Simulation summary

According to r²SCAN, SrCu4Ge2 in Cmmm has a width of hyperbolic range of 0.00 eV and a mean interband ε2 from 800 to 2500 nm of 18.
According to r²SCAN, MgIr3 in Cmmm has a width of hyperbolic range of 0.00 eV and a mean interband ε2 from 800 to 2500 nm of 59.
According to r²SCAN, Sm2BiO2 in I4/mmm has a width of hyperbolic range of 1.86 eV and a mean interband ε2 from 800 to 2500 nm of 1.3.
According to r²SCAN, Mg3Pt12Sb in P4/mmm has a width of hyperbolic range of 0.00 eV and a mean interband ε2 from 800 to 2500 nm of 38.
At the r²SCAN level, Mg7Rh2Sn2 in Immm shows a width of hyperbolic range of 0.00 eV and a mean interband ε2 from 800 to 2500 nm of 31.
According to r²SCAN, BaPtZn2 in R-3m has a width of hyperbolic range of 0.00 eV and a mean interband ε2 from 800 to 2500 nm of 26.
At the r²SCAN level, YPt2Ag in P4/mmm shows a width of hyperbolic range of 0.00 eV and a mean interband ε2 from 800 to 2500 nm of 25.
At the r²SCAN level, LaPd2SnAs in P4/nmm shows a width of hyperbolic range of 0.00 eV and a mean interband ε2 from 800 to 2500 nm of 32.
According to r²SCAN, Mg6Ag5Ga in Cmmm has a width of hyperbolic range of 0.00 eV and a mean interband ε2 from 800 to 2500 nm of 42.
At the r2SCAN+rVV10 level, CaBi3 in P-1 shows a width of hyperbolic range of 0.00 eV and a mean interband ε2 from 800 to 2500 nm of 35.